lanthanum selenide LaSe2 (P21/c), (001) slab, top layer LaSe2, then LaSe2, LaSe2, LaSe2 and LaSe / r²SCAN+rVV10 / vertical relaxation of surface lanthanum (negative towards the centre of the slab): -0.32 Å
potassium sodium technetium oxide K3NaTc2O8 (C2/m) / r²SCAN / V/N: 16.7 Å^3/atom
Y3Ni4Si4 (Immm) / r²SCAN / compression modulus: 128 GPa
La2RhNiB2N2 (P-4m2) / BLYP / E_f: -1.05 eV atom⁻¹
La2O3–HfO2–ZrO2 glass (24.2 mol% La2O3, 41 mol% HfO2, 34.8 mol% ZrO2) / r²SCAN+rVV10 (remark: a learned potential made the glass) / mass density ρ_m: 7.09 g/cm^3
enargite-type Cu3PS4, Cl at the S position (Cl_S), crystallographic site 4b, atomic coordinates (0.24, 0.67, 0.62) / HSE (remark: further charges may be stable) / acceptor level (0/-1) above E_v: 0.92 eV / acceptor level (0/-1) below E_c: 1.32 eV
Ni2Pt7 (P-31m) / r²SCAN + SOC / magnetic anisotropy constant K: 4.70 MJ/m³ / magnetic anisotropy ΔE: 1.9 meV per magnetic atom
potassium manganese fluoride KMnF4 (P21/c) / r²SCAN+U / elastic constant C46: -6.9 GPa
V-Mn-Ga compound VMn4Ga3 (P4/mmm) / r²SCAN / unscreened intraband plasma energy: 4.18 eV / smallest eigenvalue of the unscreened plasma frequency tensor: 2.37 eV / lowest plasmon frequency: 15.57 eV / localized surface plasmon resonance quality factor −ε_1/ε_2 at 633 nm: 0.04 / fraction of incident sunlight absorbed by an opaque specimen: 44 % / daylight transmission at 10 nm thickness: 25 %
Fe6InPb5 (Imm2) / GGA-PBEsol / compression modulus: 88 GPa
potassium copper indium chloride KCuInCl5 (C2/c) / r²SCAN+rVV10 / mean Bader basin volume V_Bader of K: 21.6 Å^3 / mean Bader basin volume V_Bader of Cu: 14.9 Å^3 / mean Bader basin volume V_Bader of In: 14.0 Å^3 / mean Bader basin volume V_Bader of Cl: 30.9 Å^3
bismuth gallium chromium sulfide BiGaCr2S6 (P21/m), T = 300 K / r²SCAN / κ_ph ∥ a: 2.4 W/m-K / κ_lat (b axis): 14 W/m-K / κ_ph ∥ c: 2.9 W/m-K
HfZrAs (Pnma) / r²SCAN / Bader partial charge averaged over Hf sites: 0.69 e / Bader partial charge averaged over Zr sites: 1.14 e / Bader partial charge averaged over As sites: -1.83 e
CoV3Sb2(PO4)6 (P1) / r²SCAN+U / fully spin-polarised energy range at the top of the valence band: 1.01 eV / conduction band edge splitting ΔE_c between spin channels: 1.02 eV
C16H36N4NiO4P2S4 (P-1) / r²SCAN+rVV10 / V/N: 9.8 Å^3/atom
Mg2Y3 (P4/mmm) / GGA-PBEsol / E_f: -0.07 eV atom⁻¹